Calculated properties

| compound | space group | case | theory | remark | result |
|---|---|---|---|---|---|
| ScC3O6H3 | R3m, #160 | - | LDA | doubtful | hole eff. mass (directional harmonic avg.) 1.470 m_e |
| Na3Sr3AsSb2 | P-62m, #189 | - | rVV10 | - | hole eff. mass (directional harmonic avg.) 0.216 m_e; Voigt–Reuss–Hill shear modulus 22.91 GPa; Hill-averaged Young's modulus 55.32 GPa; elastic stiffness coefficient c11 57.62 GPa; elastic stiffness coefficient c12 15.91 GPa |
| ScInAl2N4 | Cm, #8 | - | LDA | doubtful | hole eff. mass (directional harmonic avg.) 0.692 m_e |
| BaCdH2O2At2 | Cm, #8 | - | LDA | - | hole eff. mass (directional harmonic avg.) 0.958 m_e |
| NaBiF4 | P4/mmm | - | LDA | - | hole eff. mass (directional harmonic avg.) 2.132 m_e; Voigt–Reuss–Hill shear modulus 29.79 GPa; Hill-averaged Young's modulus 78.76 GPa; elastic stiffness coefficient c11 142.9 GPa; elastic stiffness coefficient c12 58.92 GPa |
| CsKZnPb | Ama2 | - | TASK | doubtful | hole eff. mass (directional harmonic avg.) 2.189 m_e |
| Tl3MnCl5 | I4/mcm, #140 | - | HISS | - | hole eff. mass (directional harmonic avg.) 0.978 m_e; Voigt–Reuss–Hill shear modulus 7.86 GPa; Hill-averaged Young's modulus 20.40 GPa; elastic stiffness coefficient c11 24.76 GPa; elastic stiffness coefficient c12 9.44 GPa; elastic stiffness coefficient c13 14.42 GPa |
| HBiSe2O6 | Cmc21 | - | HSE12 | doubtful | hole eff. mass (directional harmonic avg.) 3.836 m_e |
| CdInGaGeN4 | I-4, #82 | - | MS0 | - | hole eff. mass (directional harmonic avg.) 0.233 m_e |
| Ca3GaAsO3 | P63/mmc, #194 | - | M11-L | doubtful | hole eff. mass (directional harmonic avg.) 0.936 m_e |
| NaIBr2 | R-3m, #166 | - | TASK | - | hole eff. mass (directional harmonic avg.) 1.558 m_e |
| C20H14N4 | P-1, #2 | at a pressure of 1.5 GPa | r2SCAN+D3(BJ) | - | hole eff. mass (directional harmonic avg.) 1.816 m_e |